DFT results

Within PBEsol + SOC, YPt5Al2 (space group I4/mmm) is found to have an ωp of 3.8 eV, a root-mean-square Fermi velocity of 0.65 ×10⁶ m/s, a logarithmic moment ωln of the Eliashberg function of 12 meV, an α²F(ω)/ω-weighted RMS phonon energy of 17 meV, an electron-phonon coupling constant λ times mean square phonon energy of 46 meV² and a phonon energy at which the cumulative electron-phonon coupling λ(ω) reaches half its total of 12 meV.
Within r²SCAN, TmPdIn (space group P-62m, #189) is found to have an ωp of 4.0 eV, a root-mean-square Fermi velocity of 0.41 ×10⁶ m/s, a logarithmic moment ωln of the Eliashberg function of 9.3 meV, an α²F(ω)/ω-weighted RMS phonon energy of 11 meV, an electron-phonon coupling constant λ times mean square phonon energy of 77 meV² and a phonon energy at which the cumulative electron-phonon coupling λ(ω) reaches half its total of 9.9 meV.
Y3HfN4 (space group Cmmm, #65) was studied in PBEsol + SOC, where its ωp equals 4.9 eV, its root-mean-square Fermi velocity equals 0.91 ×10⁶ m/s, its logarithmic moment ωln of the Eliashberg function equals 37 meV, its α²F(ω)/ω-weighted RMS phonon energy equals 44 meV, its electron-phonon coupling constant λ times mean square phonon energy equals 620 meV² and its phonon energy at which the cumulative electron-phonon coupling λ(ω) reaches half its total equals 46 meV.
Within r²SCAN, Sc4AgGa3 (space group P4/mmm, #123) is found to have an ωp of 2.9 eV, a root-mean-square Fermi velocity of 0.32 ×10⁶ m/s, a Fermi-level density of states g(EF) summed over spin of 0.62 per eV per atom, an electron–phonon mass-enhancement parameter λ of 0.30, a transport e-ph coupling strength (λtr) of 0.38 and a λtr-weighted median phonon energy of 9.5 meV.
TiNiIrZn (space group I-4m2) was studied in r²SCAN, where its ωp equals 4.6 eV, its root-mean-square Fermi velocity equals 0.57 ×10⁶ m/s, its logarithmic moment ωln of the Eliashberg function equals 17 meV, its α²F(ω)/ω-weighted RMS phonon energy equals 22 meV, its electron-phonon coupling constant λ times mean square phonon energy equals 100 meV² and its phonon energy at which the cumulative electron-phonon coupling λ(ω) reaches half its total equals 19 meV.
SrNiSn3 (space group I4mm) was studied in PBEsol + SOC, where its ωp equals 4.1 eV, its root-mean-square Fermi velocity equals 0.65 ×10⁶ m/s, its Fermi-level density of states g(EF) summed over spin equals 0.36 per eV per atom, its electron–phonon mass-enhancement parameter λ equals 0.31, its transport e-ph coupling strength (λtr) equals 0.31 and its λtr-weighted median phonon energy equals 11 meV.
orthorhombic Ag3Sn was studied in PBEsol + SOC, where its ωp equals 6.5 eV, its root-mean-square Fermi velocity equals 1.05 ×10⁶ m/s, its logarithmic moment ωln of the Eliashberg function equals 9.5 meV, its α²F(ω)/ω-weighted RMS phonon energy equals 11 meV, its electron-phonon coupling constant λ times mean square phonon energy equals 39 meV² and its phonon energy at which the cumulative electron-phonon coupling λ(ω) reaches half its total equals 9.6 meV.
Zr3AlO (space group Cmcm, #63) was studied in r²SCAN, where its ħω_p,a equals 5.1 eV, its b-axis plasma energy equals 1.9 eV and its ħω_p,c equals 3.0 eV.
Within r²SCAN, Ca2AgSi3 (space group Fmmm, #69) is found to have an ωp of 1.9 eV, a root-mean-square Fermi velocity of 0.49 ×10⁶ m/s, a Fermi-level density of states g(EF) summed over spin of 0.13 per eV per atom, an electron–phonon mass-enhancement parameter λ of 0.14, a transport e-ph coupling strength (λtr) of 0.16 and a λtr-weighted median phonon energy of 18 meV.
Within r²SCAN, SmAg2Si2 (space group I4/mmm) is found to have an ωp of 4.4 eV, a root-mean-square Fermi velocity of 0.85 ×10⁶ m/s, a Fermi-level density of states g(EF) summed over spin of 0.19 per eV per atom, an electron–phonon mass-enhancement parameter λ of 0.20, a transport e-ph coupling strength (λtr) of 0.21 and a λtr-weighted median phonon energy of 14 meV.
Zr4AlC2 (space group Cmcm, #63) was studied in r²SCAN, where its ħω_p,a equals 4.4 eV, its b-axis plasma energy equals 2.9 eV and its ħω_p,c equals 2.5 eV.
La3InGa2 (space group P4/mmm) was studied in r²SCAN, where its ħω_p,a equals 3.5 eV and its ħω_p,c equals 2.8 eV.
Within r²SCAN, hexagonal OsB2 is found to have a ħω_p,a of 3.1 eV and a ħω_p,c of 4.9 eV.
Within r²SCAN, Y3NiPt2Zn3 (space group P-62m, #189) is found to have a ħω_p,a of 3.2 eV and a ħω_p,c of 5.2 eV.
rock-salt LaS (space group Fm-3m) was studied in r²SCAN, where its ωp equals 5.8 eV, its root-mean-square Fermi velocity equals 0.74 ×10⁶ m/s, its Fermi-level density of states g(EF) summed over spin equals 0.61 per eV per atom, its electron–phonon mass-enhancement parameter λ equals 0.41, its transport e-ph coupling strength (λtr) equals 0.50 and its λtr-weighted median phonon energy equals 12 meV.
Within PBEsol + SOC, Sc4Sb3Se (space group Cmmm, #65) is found to have an ωp of 3.6 eV, a root-mean-square Fermi velocity of 0.61 ×10⁶ m/s, a logarithmic moment ωln of the Eliashberg function of 18 meV, an α²F(ω)/ω-weighted RMS phonon energy of 21 meV, an electron-phonon coupling constant λ times mean square phonon energy of 92 meV² and a phonon energy at which the cumulative electron-phonon coupling λ(ω) reaches half its total of 21 meV.
Zr2Ga3 (space group Fdd2, #43) was studied in r²SCAN, where its ωp equals 3.3 eV, its root-mean-square Fermi velocity equals 0.41 ×10⁶ m/s, its Fermi-level density of states g(EF) summed over spin equals 0.44 per eV per atom, its electron–phonon mass-enhancement parameter λ equals 0.36, its transport e-ph coupling strength (λtr) equals 0.37 and its λtr-weighted median phonon energy equals 18 meV.
Pt2Sn3 (space group P6_3/mmc, #194) was studied in r²SCAN, where its ħω_p,a equals 6.3 eV and its ħω_p,c equals 4.1 eV.
Within r²SCAN, YbPdH3 (space group Pm-3m) is found to have an ωp of 4.4 eV, a root-mean-square Fermi velocity of 0.58 ×10⁶ m/s, a logarithmic moment ωln of the Eliashberg function of 56 meV, an α²F(ω)/ω-weighted RMS phonon energy of 83 meV, an electron-phonon coupling constant λ times mean square phonon energy of 1600 meV² and a phonon energy at which the cumulative electron-phonon coupling λ(ω) reaches half its total of 82 meV.
LaRh3Si2 (space group Imma, #74) was studied in r²SCAN, where its ħω_p,a equals 3.4 eV, its b-axis plasma energy equals 2.4 eV and its ħω_p,c equals 2.0 eV.
Within r²SCAN, Y2Au3GaAl4 (space group P-4m2, #115) is found to have an ωp of 5.2 eV, a root-mean-square Fermi velocity of 0.76 ×10⁶ m/s, a Fermi-level density of states g(EF) summed over spin of 0.35 per eV per atom, an electron–phonon mass-enhancement parameter λ of 0.42, a transport e-ph coupling strength (λtr) of 0.43 and a λtr-weighted median phonon energy of 12 meV.
SnTa3S6 (space group P6_3/mcm, #193) was studied in r²SCAN, where its ħω_p,a equals 2.9 eV and its ħω_p,c equals 0.67 eV.
BaPtSb (space group P-6m2, #187) was studied in r²SCAN, where its ωp equals 4.3 eV, its root-mean-square Fermi velocity equals 0.61 ×10⁶ m/s, its logarithmic moment ωln of the Eliashberg function equals 7.5 meV, its α²F(ω)/ω-weighted RMS phonon energy equals 9.2 meV, its electron-phonon coupling constant λ times mean square phonon energy equals 56 meV² and its phonon energy at which the cumulative electron-phonon coupling λ(ω) reaches half its total equals 6.4 meV.
LaRhBN (space group P4/nmm, #129) was studied in r²SCAN, where its ωp equals 3.9 eV, its root-mean-square Fermi velocity equals 0.64 ×10⁶ m/s, its Fermi-level density of states g(EF) summed over spin equals 0.20 per eV per atom, its electron–phonon mass-enhancement parameter λ equals 0.29, its transport e-ph coupling strength (λtr) equals 0.28 and its λtr-weighted median phonon energy equals 27 meV.